meyerhofferite (CaB3O3(OH)5·H2O) by r²SCAN+rVV10 and r²SCAN → αe 2.27, electron-polaron binding energy Eb 195 meV, polaronic electron mass 0.96 mₑ, average ħω_LO 83 meV
titanium trichloride in #144 by HSE06 → computed band gap 2.7 eV